Calculated properties

According to r2SCAN+U, a (10-11)-oriented surface of MnBa2B6O12 (space group R-3, #148) (terminated by O over O) has an offset of the empty surface band minimum below the bulk CBM of 0.18 eV and an average surface stress (fxx + fyy)/2 (positive in tension) of -0.8 N/m.
According to r2SCAN+U+rVV10, a (101)-oriented surface of MnRb2Cl4 (space group I4/mmm, #139) (terminated by half a layer of Cl over Rb) has an offset of the empty surface band minimum below the bulk CBM of 0.18 eV and an average surface stress (fxx + fyy)/2 (positive in tension) of 0.0 N/m.
At the r²SCAN level, a (0001)-oriented surface of Y2O2CN2 (space group P-3m1, #164) (terminated by O over Y) shows an offset of the empty surface band minimum below the bulk CBM of 0.15 eV and an average surface stress (fxx + fyy)/2 (positive in tension) of 4.6 N/m.
At the r2SCAN+rVV10 level, a (01-12)-oriented surface of Ag2CaBaAs2 (space group P-3m1, #164) (terminated by Ag over As) shows an offset of the empty surface band minimum below the bulk CBM of 0.27 eV and an average surface stress (fxx + fyy)/2 (positive in tension) of 0.1 N/m.